Simulation summary

r2SCAN+rVV10 predicts that monoclinic BiTaF$_6$ (C2/m, monoclinic) has a unit cell volume (32 atoms) of 508.8 Å³.